{"compound": "TeO₃ (tellurium trioxide)", "space_group": "R3̄c", "system": "under biaxial strain of -1% in the (0001) plane", "method": "WC", "calculated minimum direct band gap [eV]": 1.572}
{"compound": "KAuO₂ (potassium aurate)", "space_group": "Cmcm", "method": "DSH", "calculated minimum direct band gap [eV]": 5.769}
{"compound": "Ga4AlN5", "space_group": "I-4m2", "method": "HSE06 hybrid DFT", "calculated minimum direct band gap [eV]": 3.412, "lab value": "Al0.2Ga0.8N (alloy, P63mc): optical gap 3.88 eV (film, 298 K, n-type, on sapphire, transmission cut-off near 320 nm, optical transmission)"}
{"compound": "chalcopyrite copper gallium telluride", "space_group": "I4̄2d", "system": "+3% [100] uniaxial strain", "method": "DFT (PBEsol)", "calculated minimum direct band gap [eV]": 0.277, "lab value": "unstrained CuGaTe2 (chalcopyrite, I-42d): band gap 1.2 eV (300 K)"}
{"compound": "Ca₂IN", "space_group": "P6₃/mmc", "system": "under an applied pressure of 1.5 GPa", "method": "HSE06 hybrid DFT", "calculated minimum direct band gap [eV]": 3.569}
{"compound": "Cd₂MgSSe₂", "space_group": "P3m1", "method": "M11", "calculated minimum direct band gap [eV]": 6.497}
{"compound": "CaH₂ (calcium hydride)", "space_group": "Fm3̄m", "system": "under biaxial strain of -0.5% in the (001) plane", "method": "r2SCAN0", "calculated minimum direct band gap [eV]": 5.234, "ΔE vs. the undeformed cell [meV atom⁻¹]": 0.330, "⟨σ∥⟩ (tension positive) [GPa]": -0.581}
{"compound": "SnGeS2Se2", "space_group": "P21/m", "system": "sheet, 4 layers", "method": "r2SCAN+rVV10", "calculated minimum direct band gap [eV]": 0.676}